Calculated properties

BaAg2GeSe4 in I222
functional: r2SCAN+rVV10
electron effective mass along c: 0.37 m0
a-axis electron effective mass: 0.45 m0
electron mass parallel to the b-axis: 0.53 m0